Q: What does r2SCAN meta-GGA give for Hf5TaRu4 [P4/mmm]?
A: The n(Hf 5d) per atom summed over filled states is 2.9, the occupied Hf 5d band centre relative to EF is -2.67 eV, the n(Ta 5d) per atom summed over filled states is 4.0, the occupied Ta 5d band centre relative to EF is -1.60 eV, the n(Ru 4d) per atom summed over filled states is 7.4 and the occupied Ru 4d band centre relative to EF is -2.75 eV.